Computed values

formula, method, remark, result
NaF (100) [Fm-3m] deposited on YNiBi (100) [F-43m], r²SCAN+rVV10, -, work of separation 0.389 J/m²; shortest distance across 2.48 Å; interface dipole -2.57 eV
interface between V (110) and polar orthorhombic hafnia-structured HfO2 (100), r²SCAN+rVV10, this method failed a lab check: a work of adhesion's change between two substrates, work of separation 2.77 J/m²; work of adhesion (at most twice the metal's surface energy) 2.77 J/m²; contact angle 93.1 degrees